First-principles data

We ran rVV10 on SiH₄ [No. 217] and found that its hole mass (harmonic mean over directions) is 1.225 m_e. When K2PmTbSe4 [P2/m] is calculated with HSE06 (remark: 4f levels left out), the calculated least direct gap is 2.64 eV. We ran r2SCAN on ordered Nb₃W₀.₅Mo₀.₅ [No. 38] and found that its colour CIELAB (L*) is 80, its colour CIELAB (a*) is 1, its colour CIELAB (b*) is -1 and its colour CIELAB (C*) is 1. We ran HSE06 on the (100) surface of Mg5LaY2 [I4/mmm] (7.9 Å film) and found that its density of states within about 0.2 eV of the Fermi level is 0.863 states/eV per atom.